famatinite (Cu3SbS4), 3d core orbital of antimony, reference: antimony, in space group 166
functional: r2SCAN
Fermi-level-referenced binding energy (BE): 529.33 eV
core-electron binding energy shift (ΔCEBE): 1.13 eV
initial-state component of the XPS chemical shift: 1.05 eV
screening correction to the initial-state core-level shift: 0.09 eV

Rh6Hf2B (Fm-3m)
functional: r2SCAN
cell volume per atom: 14 Å³/atom

AuCo4Ti (F-43m)
functional: r2SCAN
DOS at the Fermi level (SOC included): 1.01 per eV per atom

MgGe2O5 (P-1), chlorine incorporated on the oxygen sublattice, 2i, frac. coords. 0.31 0.36 0.62, growth conditions minimizing the defect's E_form
functional: r²SCAN with HSE06 band edges
charge-state +1 formation energy (E_F at the VB maximum): -0.83 eV
charge-state -1 formation energy (E_F at the VB maximum): 8.26 eV

VAsO2 (C2/m)
functional: r²SCAN+U
incompressibility K: 126 GPa

Si5Ge6C (Pm)
functional: PET-OMAD-S (machine-learned potential)
G_VRH: 49.42 GPa
Hill Young's modulus E_H: 123.8 GPa
VRH Poisson's ratio: 0.253
Vickers hardness (empirical model): 7.463 GPa
longitudinal wave velocity of the polycrystalline aggregate: 5.979 km s⁻¹
polycrystalline transverse sound velocity: 3.439 km s⁻¹

Pt3SrP (I4mm), same cell size and shape as CaPt3P
functional: r2SCAN
average nearest-neighbour interatomic distance: 2.428 angstrom
Sr-site bond length averaged over the 16 nearest neighbours: 3.213 angstrom

Sn3PbTe4 (Pm-3m), neutral tellurium vacancy, 1b site (0.5, 0.5, 0.5), under Te-rich conditions
functional: r²SCAN+rVV10
change in total magnetic moment: 0.0 μB

ordered Mg0.5Hg0.5Se (I-42d), (110) surface, t_film = 10.6 Å
functional: HSE06
calculated lowest direct band-gap energy E_dir: 2.218 eV

Ag5LaS4 (C2/m)
functional: r2SCAN
hole eff. mass (15° from a): 0.41 m₀
hole mass 15° off the ab-plane normal: 1.2 m₀
b-axis hole effective mass: 5.0 m₀

Sr6CdZr(BO3)6 (R-3)
functional: r2SCAN
shear modulus μ: 41.5 GPa
Young modulus: 105 GPa
Poisson coefficient: 0.27
density ρ: 4.45 g/cm^3
incompressibility K: 75.5 GPa
universal anisotropy index A^U: 0.44

CuNiCo (I4mm)
functional: LDA
remark: doubtful: it includes the strain energy of another functional's geometry
ΔE relative to P4/nmm: 56.24 meV/atom

ordered GaP0.25As0.5Sb0.25 (I-4), -3% uniaxial deformation along [110]
functional: HSE06
wavenumber of the lowest-lying optical phonon at the Brillouin zone centre (negative if imaginary): 77.72 1/cm

SbGaO3 (Pnma)
functional: PET-OMat-S (machine-learned potential)
bulk modulus B_0: 146 GPa

Y2FeC4 (Ibam)
functional: r2SCAN
rms displacement of C along the a axis at 298 K: 0.071 angstrom
C rms displacement from equilibrium along b, ⟨u_b²⟩^(1/2), at 298 K: 0.079 angstrom
rms displacement of C along c at 298 K: 0.074 angstrom

monocalcium gallate (P2_1/m), temperature: 300, carriers: electrons, doping: 19
functional: r²SCAN's bands with HSE06's correction to the gap (with spin-orbit coupling)
calculated SOC-corrected band gap: 5.07 eV